Calculated properties

| Crystal | Space group | System | Method | Result |
|---|---|---|---|---|
| Zr3AlN | #63 | - | DFT (r2SCAN) | colour CIELAB (L*) 75; colour CIELAB (a*) -1; colour CIELAB (b*) 4; colour CIELAB (C*) 4 |
| Ta2WFe | P4/mmm | - | DFT-PBEsol | Young's modulus (Hill average) 222.8 GPa; elastic constant C11 375.0 GPa; elastic constant C12 191.6 GPa; elastic constant C13 168.6 GPa; elastic constant C33 413.3 GPa; elastic constant C44 72.47 GPa |
| Sr2FeNbO6 | #123 | - | r2SCAN+U | field gradient Vzz (Nb) 7.22 ×10²¹ V/m²; field gradient's asymmetry (Nb) 0.01; quadrupole coupling size (Nb) 55.8 MHz; highest NQR line (Nb) 9.30 MHz |
| α-V2O5 | - | wavelength: 248, thickness: 2000, diameter: 80, bias: 5, gap: HSE06, bands: semilocal | a photodiode's simulation (drift-diffusion, with HSE06's gap and AMSET on r2SCAN's bands) | quantum efficiency at 248 nm 100 % |